Simulation summary

r2SCAN+U predicts that O5W2 [Cmmm] has a worst-axis ρ_0λ of 646 ×10⁻¹⁶ Ω m² and a degree of spin polarization of the current of 100 %.

DFT (r2SCAN) gives Ni3Pt [I4/mmm] a worst-axis ρ_0λ of 6.84 ×10⁻¹⁶ Ω m² and a degree of spin polarization of the current of 11 %.